In4BSb5 in R3m / r2SCAN meta-GGA / density: 5.618 g/cm³ / mean distance to the nearest neighbour: 2.672 Å / lattice constant a: 4.472 Å / lattice constant c: 55.24 Å / mean distance from the In site to its 4 nearest neighbours: 2.796 Å